Simulation summary

When CaMn2O12Si4 [P1, #1] is calculated with HSE, the max. abs. magnetic moment per Mn atom (within atomic spheres) is 3.35 Bohr magnetons.